DFT results

Calculations on L12 TiAl3 [#221] (+0.75% biaxial strain parallel to (001)) with r2SCAN yield a volume of 16 Å³/atom.
With r2SCAN, we obtain for ordered SrIn0.5Ga2Al1.5 [#115] a field gradient Vzz (Sr) of 1.69 ×10²¹ V/m², a field gradient's asymmetry (Sr) of 0.21, a quadrupole coupling size (Sr) of 12.5 MHz, a highest NQR line (Sr) of 2.07 MHz, a field gradient Vzz (In) of -7.73 ×10²¹ V/m² and a field gradient's asymmetry (In) of 0.00.
With r2SCAN+U, we obtain for Cu3ScGa2O6 [#12] a formation energy of -1.9 eV/atom.
With r2SCAN with spin–orbit coupling, we obtain for mobile electrons in Cu2HgSnTeSe3 [#8] (remark: The undoped crystal's own electrons and holes change the coefficient by 10 μV/K or more up to 10¹⁹ per cm³ at 300 K, up to 10¹⁹ at 600 K and up to 10²⁰ at 900 K, and the second set's often at heavier doping and lower temperature too. Those values hang on the overlap, and on giving electrons and holes the same relaxation time. r2SCAN can close a real gap) a Seebeck coefficient at 900 K (doping 1e+18 per cm³) of -46 μV/K, a Seebeck coefficient at 900 K (doping 1e+19 per cm³) of -55 μV/K and a Seebeck coefficient at 900 K (doping 1e+20 per cm³) of -99 μV/K.
Calculations on Rb2PtNp3O12 [R-3m] with r2SCAN yield a magnetisation of 0.037 T.
Calculations on ordered Hf1.5Zr0.5CSb [#156] with r2SCAN yield an elastic constant (C11) of 196 GPa, an elastic constant (C12) of 133 GPa, an elastic constant (C13) of 109 GPa, an elastic constant (C33) of 263 GPa, an elastic constant (C44) of 113 GPa and an elastic constant (C14) of -0.5 GPa.
Calculations on Pd8AlSe2 [C2/m] with r2SCAN yield a states at the Fermi level of 0.44 per eV per atom.
Calculations on Mn4RhPd3 [#47] with r2SCAN yield a magnetic moment of 0.0 μB/atom.
With r2SCAN, we obtain for HgTl [#221] a colour CIELAB (L*) of 79, a colour CIELAB (a*) of 23, a colour CIELAB (b*) of 16 and a colour CIELAB (C*) of 28.
With HSE06 with spin–orbit coupling, we obtain for electrons in CsAu3Se2 [P-3m1] a Seebeck coefficient at 600 K (doping 1e+18 per cm³) of -610 μV/K, a Seebeck coefficient at 600 K (doping 1e+19 per cm³) of -413 μV/K, a Seebeck coefficient at 600 K (doping 1e+20 per cm³) of -224 μV/K and a Seebeck coefficient at 600 K (doping 1e+21 per cm³) of -88 μV/K.
Calculations on YCrSi2 [Cmcm] with r2SCAN yield an elastic constant (C44) of 82.2 GPa, an elastic constant (C55) of 58.6 GPa and an elastic constant (C66) of 78.1 GPa.
With r2SCAN, we obtain for HfTiNbPd [#99] (remark: metallic, and in good metals electrons carry most of the heat) an electronic thermal conductivity by Wiedemann Franz at 300 K of 28 W/(m K), a bulk over shear modulus of 2.99, a longitudinal sound speed of 4.64 km/s, a transverse sound speed of 2.23 km/s, a mean sound speed of 2.51 km/s, a Debye temperature of 287 K and a minimum lattice thermal conductivity of 0.75 W/(m K).
With r2SCAN, we obtain for Mg6PdZn5 [#10] a volume of 17 Å³/atom.
Calculations on PrZn5 [#191] with r2SCAN yield a formation energy of -0.3 eV/atom.
Calculations on HgCo3Si4O11Cl2 [#8] with r2SCAN+U+rVV10 yield a volume of 13 Å³/atom.
Calculations on AgBiSnS3 [#11] with HSE06 with spin–orbit coupling yield a undoped Seebeck coefficient with scattering by density of states (600 K) of 108 μV/K and a undoped Seebeck coefficient with scattering by density of states (900 K) of 29 μV/K.